crystal  space group  theory  result
trigonal In₃GaB₂P₆  P3m1, no. 156  PET-OMat-S+D3(BJ) (machine-learned potential)  unit cell volume 234.6 Å³; number of atoms in the cell 12; volume per atom 19.55 Å³
monoclinic Cs₂Rb₄OTe₂  C2/m, no. 12  SevenNet-l3i5 (machine-learned potential)  unit cell volume (Z = 2) 724.7 Å³
CdI2-type NiTe₂  -  PBEsol  unit cell volume 65.33 Å³; number of formula units Z 1
trigonal Sr₃I₂Cl₄  P3̄m1, no. 164  r²SCAN+rVV10  unit cell volume (9 atoms) 305.3 Å³